DFT results

Compound & Symmetry & Method & Unit cell volume (36 atoms) [Å³] \\
\hline
CaMgO5Sc2 & Cmcm & PBE & 419.0 \\